r2SCAN+U predicts that Fe4CoZnO8 (space group R3m) has an E_form of -1.6 eV atom⁻¹.
r2SCAN predicts that MnVCAs (space group P-3m1) has an E_form of -0.3 eV atom⁻¹.